Computed values

D022-scandium trialuminide / r²SCAN / V_zz(Sc): -1.01 ×10²¹ V/m² / EFG asymmetry (Sc): 0.00 / magnitude of e²qQ/h at the Sc site: 5.38 MHz / highest Sc NQR frequency: 1.15 MHz
Y2Pt6Sn [C2/m] / r²SCAN / V_zz(Y): 3.82 ×10²¹ V/m² / EFG asymmetry (Y): 0.01 / V_zz(Sn): -15.3 ×10²¹ V/m² / EFG asymmetry (Sn): 0.11
KBaBi [P6_3/mmc] / r2SCAN+rVV10 / V_zz(K): 1.41 ×10²¹ V/m² / EFG asymmetry (K): 0.00 / magnitude of e²qQ/h at the K site: 2.06 MHz / highest K NQR frequency: 1.03 MHz / V_zz(Ba): -3.92 ×10²¹ V/m² / EFG asymmetry (Ba): 0.00
MgSi [P2_1/m] / r²SCAN / V_zz(Mg): -1.10 ×10²¹ V/m² / EFG asymmetry (Mg): 0.12 / magnitude of e²qQ/h at the Mg site: 5.28 MHz / highest Mg NQR frequency: 1.58 MHz / V_zz(Si): -1.43 ×10²¹ V/m² / EFG asymmetry (Si): 0.94
CrPt2Zn [I4/mmm] / r²SCAN / V_zz(Cr): 1.08 ×10²¹ V/m² / EFG asymmetry (Cr): 0.00 / magnitude of e²qQ/h at the Cr site: 3.93 MHz / highest Cr NQR frequency: 1.96 MHz / V_zz(Zn): -1.42 ×10²¹ V/m² / EFG asymmetry (Zn): 0.00
MnIrO4 [I4_1md] / r2SCAN+U / V_zz(Mn): -3.26 ×10²¹ V/m² / magnitude of e²qQ/h at the Mn site: 26.0 MHz / highest Mn NQR frequency: 7.20 MHz
CaNi4Cu [P-6m2] / r²SCAN / V_zz(Ca): 2.13 ×10²¹ V/m² / EFG asymmetry (Ca): 0.00 / magnitude of e²qQ/h at the Ca site: 2.10 MHz / highest Ca NQR frequency: 0.451 MHz / V_zz(Cu): -4.32 ×10²¹ V/m² / EFG asymmetry (Cu): 0.00
Mg2Pt9Sn [P4/mmm] / r²SCAN / V_zz(Mg): -0.03 ×10²¹ V/m² / V_zz(Sn): 2.54 ×10²¹ V/m² / EFG asymmetry (Sn): 0.00
ZrOsAs [P-62m] / r²SCAN / V_zz(Zr): -4.83 ×10²¹ V/m² / EFG asymmetry (Zr): 0.57 / magnitude of e²qQ/h at the Zr site: 20.5 MHz / highest Zr NQR frequency: 5.84 MHz
NbRh2 [Cmmm] / r²SCAN / V_zz(Nb): -1.48 ×10²¹ V/m² / EFG asymmetry (Nb): 0.87 / magnitude of e²qQ/h at the Nb site: 11.5 MHz / highest Nb NQR frequency: 1.79 MHz
CaLaPt2As2 [P-3m1] / r²SCAN / V_zz(Ca): -0.50 ×10²¹ V/m² / EFG asymmetry (Ca): 0.00 / magnitude of e²qQ/h at the Ca site: 0.491 MHz / highest Ca NQR frequency: 0.105 MHz / V_zz(La): -1.38 ×10²¹ V/m² / EFG asymmetry (La): 0.00
CsTlGeS3 [P-1] / r2SCAN+rVV10 / V_zz(Cs): 4.47 ×10²¹ V/m² / EFG asymmetry (Cs): 0.02 / magnitude of e²qQ/h at the Cs site: 0.370 MHz / highest Cs NQR frequency: 0.079 MHz / V_zz(Tl): -13.3 ×10²¹ V/m² / EFG asymmetry (Tl): 0.30